First-principles data

We ran r2SCAN+rVV10 on tetragonal In₄GeSb₂Te (I-42m) and found that its square root of the c-axis mean-square displacement (MSD) of In at 298 K is 0.129 Å, its square root of the mean-square displacement (MSD) of In along an axis normal to c at 298 K is 0.129 Å, its square root of the c-axis mean-square displacement (MSD) of Ge at 298 K is 0.119 Å, its square root of the mean-square displacement (MSD) of Ge along an axis normal to c at 298 K is 0.122 Å, its square root of the c-axis mean-square displacement (MSD) of Sb at 298 K is 0.117 Å and its square root of the mean-square displacement (MSD) of Sb along an axis normal to c at 298 K is 0.118 Å.
We ran r²SCAN on the tetragonal SrAu₄Cd₂ (110) surface (I4/mmm) (top layer a half-occupied layer of Au, then 2 Cd and, on the other side, top layer a half-occupied layer of Au, then SrAu₂) and found that its averaged surface energy E_surf is 0.88 J m-2 and its average of the principal surface stresses (mean of both faces, tension positive) is 0.9 N/m.
When tetragonal Nb₇Mo (P4/mmm) is calculated with PBEsol, the compression modulus is 192 GPa.
When YTi3N4 (P63/mmc) is calculated with r²SCAN, the compression modulus is 254 GPa.
We ran r2SCAN + SOC on triclinic C₈H₈N₂O₂ (P-1) and found that its r2SCAN+SOC band gap is 3.22 eV.
We ran r²SCAN on the 121Sb Mössbauer spectrum of RbSb2(C2O4)F5 (P212121) and found that its site-averaged isomer shift δIS (rel. to InSb) is -6.65 mm/s.
When the tetragonal Ti₃Ni₄Sb₄ (001) surface (I-42m) (top layer TiSb₂, then 2 Ni, from the bulk band edges) is calculated with r²SCAN, the CBM depth below vacuum is 4.18 eV.
When monoclinic Ag₂PbCl₆ (C2/c) is calculated with r2SCAN+rVV10, the DOS at the Fermi level is 0.14 per eV per atom.
When monoclinic Na₂VSiO₄(CO₃) (P2₁/m) is calculated with r2SCAN+U, the ΔEf is -2.34 eV atom⁻¹.
We ran r²SCAN on a-Ca₇₀Ti₂₅La₅ (remark: a learned potential made the glass) and found that its ρ is 2.136 g cm⁻³, its mean number of nearest neighbours is 12.2, its bond length averaged over all bonds is 3.688 Å and its ΔEf is 0.192 eV atom⁻¹.
When the Br_Se defect in beta-GeSe₂ (Wyckoff position 4e (0.23, 0.12, 0.9), at the chemical potential limit most favorable to the defect) is calculated with r2SCAN+rVV10 with HSE06 band edges, the defect formation energy ΔHD,q (q = +1, EF = EV) is -0.11 eV, the defect formation energy ΔHD,q (q = 0, EF = EV) is 1.18 eV and the defect formation energy ΔHD,q (q = -1, EF = EV) is 2.56 eV.
When CsCl-type CsBr (Pm-3m) is calculated with G0W0+BSE, the Eb^exc of the direct-exciton ground state is 0.571 eV, the first bright exciton energy EX is 6.409 eV and the n(589 nm) with excitonic effects is 1.767. In the lab, it shows a refractive index of 1.7.